Computed values

Compound	Space group	Functional	Energy of the cheapest swap of two unlike atoms [eV]
Sc₈OsPt₂	C2/m	r²SCAN	0.39
La2AgPO2	P3m1	r²SCAN	2.37
LiGeSbTe₃	P3m1	r2SCAN+rVV10	-0.11